When zabuyelite (lithium carbonate) is calculated with r²SCAN+rVV10, the unit-cell volume is 227.0 Å³ and the number of formula units Z is 4.

When Ca1 F5 Ti1 [C2/c] is calculated with r²SCAN+U+rVV10, the volume of the conventional unit cell is 414.4 Å³ and the number of formula units Z is 4.

When Hg1 Mg1 Te3 Zn1 [Imm2] is calculated with PBEsol, the conventional cell volume is 382.6 Å³, the number of atoms in the cell is 12 and the volume per atom is 31.88 Å³.

When β-chromic phosphate is calculated with r²SCAN+U, the conventional cell volume (Z = 4) is 247.7 Å³ and the volume per atom is 10.32 Å³.

We ran PBEsol on Pb1 S1 Se1 Sn1 [R3m] and found that its unit cell volume (hexagonal axes, 12 atoms) is 311.6 Å³ and its volume per atom is 25.97 Å³.

We ran r²SCAN on N1 O1 V6 [R-3] and found that its cell volume V (hexagonal axes) is 270.8 Å³ and its number of atoms in the cell is 24.

We ran r²SCAN+U on antifluorite disodium oxide and found that its cell volume V is 166.2 Å³ and its number of atoms in the cell is 12.

We ran r²SCAN+rVV10 on Rb3 Se8 Sm3 Zr1 [R-3m] and found that its volume of the unit cell (hexagonal axes, Z = 3) is 1451 Å³ and its volume per atom is 32.25 Å³.

We ran PBEsol on Hg4 Se5 Zn1 [R3m] and found that its cell volume (hexagonal axes) is 829.3 Å³ and its number of formula units Z is 3.

We ran r²SCAN on Ag7 In1 [Fmmm] and found that its unit cell volume (Z = 4) is 569.5 Å³.

We ran r²SCAN on Ga3 Rh1 U2 [P6_3/mmc] and found that its unit cell volume (12 atoms) is 220.0 Å³.

When RbK4CuO2S [P4/mmm] is calculated with HSE06, the cell volume is 247.0 Å³ and the number of formula units Z is 1.

We ran GFN1-xTB (tight binding) on Al2 As1 Ga1 P2 [I-4m2] and found that its volume of the unit cell is 261.6 Å³ and its number of atoms in the cell is 12.

When Ca2 Cd1 Ni2 [Immm] is calculated with vdW-DF-cx, the cell volume (Z = 2) is 200.6 Å³.

When Ba1 Bi2 Ga1 [Cmcm] is calculated with r²SCAN+rVV10, the unit cell volume is 545.6 Å³ and the number of formula units Z is 4.

We ran PET-MAD-S 1.6 (machine-learned potential) on Ag1 Sb1 Sn2 [Imma] and found that its volume of the unit cell is 842.5 Å³ and its number of atoms in the cell is 32.

We ran PBEsol on Ga4 Nb3 Ti1 [Pmm2] and found that its unit cell volume (8 atoms) is 128.6 Å³.

We ran PBEsol on Rh6 Ti5 V1 [Immm] and found that its unit cell volume is 341.0 Å³, its number of formula units Z is 2 and its volume per atom is 14.21 Å³.

We ran PET-OMat-S (machine-learned potential) on Ca1 Ge1 Pt1 Si2 [I4mm] and found that its cell volume (Z = 2) is 187.9 Å³.

We ran PBEsol on Ga3 N6 Sc2 Y1 [Pm] and found that its cell volume V is 130.8 Å³ and its number of formula units Z is 1.

We ran r²SCAN+rVV10 on Cu2 Mo1 Te4 [I-42m] and found that its unit cell volume is 385.8 Å³, its number of formula units Z is 2 and its volume per atom is 27.56 Å³.

When Ge1 Li1 O5 Ta1 [C2/c] is calculated with PBEsol, the unit cell volume (Z = 4) is 384.7 Å³.

We ran r²SCAN on Ba2 Ga6 Pt1 Rh1 [R-3m] and found that its unit cell volume (hexagonal axes) is 664.8 Å³ and its number of atoms in the cell is 30.

When Al4 Ga2 Ni1 Y1 [R-3m] is calculated with PET-OMat-S (machine-learned potential), the unit cell volume (hexagonal axes, 24 atoms) is 452.6 Å³.

We ran PBEsol on Mo2 Nb1 Si4 V3 [Amm2] and found that its volume of the unit cell (Z = 2) is 275.2 Å³ and its volume per atom is 13.76 Å³.

We ran PBEsol on NaIn3P2S2 [P-4m2] and found that its unit-cell volume (8 atoms) is 208.7 Å³.

We ran PBEsol on Al1 Ru2 Ta1 [P4/mmm] and found that its conventional cell volume (Z = 1) is 57.51 Å³.

When GeSe [Cmcm] is calculated with r²SCAN+rVV10, the unit cell volume (8 atoms) is 209.9 Å³.

We ran r²SCAN+SOC on C1 Hf2 N3 Ta2 [P3m1] and found that its unit cell volume (Z = 1) is 89.70 Å³ and its volume per atom is 11.21 Å³.

We ran PET-OMat-S (machine-learned potential) on Ga3 Ge1 Ta4 V4 [P2/m] and found that its conventional cell volume is 184.4 Å³ and its number of atoms in the cell is 12.

When Al1 Cu1 In1 Li1 S4 [I-4] is calculated with HSE06, the cell volume V is 328.6 Å³, the number of formula units Z is 2 and the volume per atom is 20.54 Å³.

We ran SevenNet-0 (machine-learned potential) on Pt5 Si1 Tl1 [P4/mmm] and found that its volume of the conventional unit cell (7 atoms) is 117.0 Å³.